First-principles data

B2PN (I-42d) by PET-OMAD-S (machine-learned potential) -> volume of the unit cell 136.4 Å³, number of atoms in the cell 16
rhombohedral Lu₂YBiO₆ (R3, No. 146) by r²SCAN+rVV10 -> cell volume (hexagonal axes, Z = 3) 429.0 Å³
triclinic Ag₂HgBr₂I₂ (P1, No. 1) by PET-OMat-S (machine-learned potential) -> unit cell volume (Z = 1) 260.4 Å³
Hf2ZrC2N (P-3m1) by PET-OMAD-S (machine-learned potential) -> unit cell volume (6 atoms) 72.78 Å³
orthorhombic BaPtSbGe₂ (Fmm2, No. 42) by PET-OMAD-S (machine-learned potential) -> unit cell volume (20 atoms) 461.8 Å³
tetragonal ordered Cd₀.₅Zn₀.₅Se (P4̄m2, No. 115) by PBEsol -> unit cell volume (4 atoms) 100.6 Å³, volume per atom 25.15 Å³
rhombohedral MgSnO₃ (R32, No. 155) by LDA -> unit cell volume (hexagonal axes, 30 atoms) 330.4 Å³, volume per atom 11.01 Å³
orthorhombic PdNiGe₂ (Pmc2₁, No. 26) by r2SCAN -> unit-cell volume (Z = 2) 117.7 Å³